According to HSE, MgCu2SiSeTe3 in Cm has a shortest center-to-vertex distance in the Se coordination polyhedron of 2.321 Å and a first-shell Se bond distance (max.) of 2.620 Å.